{"formula": "Ta2WMo", "sg": "P4/mmm", "xc": "DFT-r2SCAN", "bare plasma frequency ωpl [eV]": 7.84, "vF,rms [×10⁵ m/s]": 7.45, "figure of merit ρ0λ [×10⁻¹⁶ Ω m²]": 6.84}
{"formula": "thorium ditelluride", "sg": "P-62m", "xc": "DFT-PBEsol", "net spin moment [μ_B/atom]": 0.0}
{"formula": "Mo4ZnC2P", "sg": "P-6m2", "xc": "DFT-r2SCAN", "near-Fermi-level density of states (DOS, window half-width ≈ 0.2 eV) [states/eV per atom]": 0.446}
{"formula": "In5P2AsSb2", "sg": "R3m", "xc": "MACE-MPA-0 (machine-learned potential)", "average volume per atom [Å^3/atom]": 31}